DFT results

Formula & Symmetry & System & Theory & Remark & Result \\
\hline
Ba3In2I8 & C2/m & - & r²SCAN+rVV10 & - & average partial charge on barium by Bader partitioning 1.50 e; average partial charge on indium by Bader partitioning 0.65 e; average partial charge on iodine by Bader partitioning -0.73 e \\
Mo$_{6}$AuSe$_{6}$ & C2/m & - & r²SCAN+rVV10 & - & worst-axis ρ$_{0λ}$ 199 ×10⁻¹⁶ Ω m² \\
Ag2LiSbTe4 & I-42m & - & PET-OMAD-S (machine-learned potential) & - & lowest q = 0 optical phonon frequency ν$_{opt}$ (minus sign if imaginary) 35.88 1/cm \\
C$_{5}$H$_{5}$Cl$_{2}$N$_{3}$ & Iba2 & - & HSE06 & - & calculated bandgap energy 3.66 eV \\
hexagonal MoTe$_{2}$(0001) covered by cubic RbMnF$_{3}$(111) & - & - & r²SCAN+rVV10 with HSE06 band edges & - & VBM of the film relative to the substrate -1.78 eV; CBM of the film relative to the substrate 2.50 eV \\
C2H12F6N2Si & C2/c & - & r²SCAN+rVV10 & - & calculated bandgap energy 7.66 eV \\
Rb3Mn2Br7 & I4/mmm & - & r²SCAN+U+rVV10 and HSE06 & - & highest polar LO phonon frequency 214 1/cm \\
Pd$_{6}$LaSi$_{4}$ & P$\bar{6}$m2 & - & r²SCAN & - & temperature coefficient of resistivity at 300 K 0.37 % per K; resistivity ρ at T = 77 K 4.9 μΩ-cm; resistivity of a 8 nm nanowire along the most favorable of the three axes at 300 K 30 μΩ-cm; current-weighted MFP at 300 K 6.8 nm; Drude scattering time τ at 300 K 12 fs; carrier thermal conductivity at 300 K according to the Wiedemann–Franz law 23 W/(m K) \\
In2Ga2AsP2Sb & P2 & - & optB88-vdW & - & frequency of the highest optical mode at Γ in the computed cell 296.8 1/cm; formation energy referenced to the Cmm2 phases of In$_{2}$Ga$_{2}$P$_{3}$Sb and In$_{2}$Ga$_{2}$As$_{3}$Sb 3.011 meV atom⁻¹ \\
WV$_{2}$O$_{8}$ & Cm & interstitial tungsten & r²SCAN with HSE06 band edges & further charges may be stable & number of unpaired electrons in the +6 charge state 0.00; number of unpaired electrons in the +5 charge state 1 \\
stannic chloride (SnCl$_{4}$) & P2$_{1}$/c & - & r²SCAN+rVV10 & - & volume per atom 29.8 Å³/atom \\
Ta$_{3}$TiCa$_{3}$N$_{8}$ & R$\bar{3}$m & - & r²SCAN & - & incompressibility 190 GPa \\
MoNbTaTi & Imm2 & - & r²SCAN & - & unscreened plasma energy of the conduction electrons 5.39 eV; minimum unscreened plasma energy over polarizations 4.29 eV; lowest plasmon energy 14.18 eV; plasmonic figure of merit −ε′/ε″ at 633 nm 0.18; total solar absorptance of an opaque surface 35 %; daylight transmittance of a 10 nm film 22 % \\
YbPo & Fm-3m & - & r²SCAN & - & elastic shear modulus 26 GPa; Young's modulus 63 GPa \\
Sn$_{2}$NbZrS$_{8}$ & Pm & aluminum dopant on a tin site (site 2 of 2), substituted fraction x = 1/8 & HSE03 & - & D(E) averaged from about 0.4 eV below to about 0.4 eV above E$_{F}$ 0.169 states/eV per atom \\
NaCl-type cerium mononitride & - & - & LDA & - & local spin moment on Ce 0.00 μB \\
Ga$_{2}$Y$_{4}$O$_{9}$ & P2$_{1}$/c & - & r²SCAN shifted to the HSE06 gap & - & refractive index extrapolated to infinite wavelength 1.85; electronic dielectric constant 3.43; n at 589 nm 1.88; long-wavelength refractive-index anisotropy 0.026; birefringence Δn at 589 nm 0.028; V-number 45 \\
P63/mmc LiNbO2(0001) on C2/m Ga4GeO8(20-1) & - & - & r²SCAN+rVV10 & - & W$_{sep}$ 0.94 J m-2; shortest interfacial contact distance 1.85 Å; interface dipole Δ -3.71 eV \\
ordered Hf$_{0.5}$Zr$_{0.5}$In$_{3}$ & I4mm & 1/1 superlattice & r²SCAN & - & volume per atom 22.2 Å³/atom \\
Al$_{2}$InB$_{2}$Sb$_{4}$P & Imm2 & - & GGA-PBEsol & - & E$_{form}$ 0.13 eV/atom \\
HgRb$_{6}$Br$_{8}$ & R$\bar{3}$ & - & r²SCAN+rVV10 & - & volume per atom 36.8 Å³/atom \\
Zn$_{5}$Rh$_{6}$Fe & Immm & - & r²SCAN & - & average QTAIM atomic volume of Fe 10.0 Å³; average QTAIM atomic volume of Rh 16.2 Å³; average QTAIM atomic volume of Zn 10.4 Å³ \\
Sc2GeSi & P21/m & - & r²SCAN & - & 11 component of the elastic stiffness tensor in Voigt notation 220 GPa; 12 component of the elastic stiffness tensor in Voigt notation 35.4 GPa; 13 component of the elastic stiffness tensor in Voigt notation 52.6 GPa; 22 component of the elastic stiffness tensor in Voigt notation 204 GPa; 23 component of the elastic stiffness tensor in Voigt notation 70.9 GPa; 33 component of the elastic stiffness tensor in Voigt notation 178 GPa \\
Hg2Zn2SeS3 & C2 & - & MS-B86bl & doubtful: it includes the strain energy of another functional's geometry & formation energy referenced to the I$\bar{4}$2d phases of HgZnS$_{2}$ and HgZnSe$_{2}$ 3.281 meV atom⁻¹ \\